Simulation summary

compound & space group & functional & Im(ñ) at 193 nm & n$_{avg}$ (long-wavelength limit, mean over directions) & refractive index difference n$_{e}$ − n$_{o}$ \\
\hline
Mg$_{3}$ZnSe$_{4}$ & #215 & DFT (PBEsol) & 1.635 & 2.302 & 0.000 \\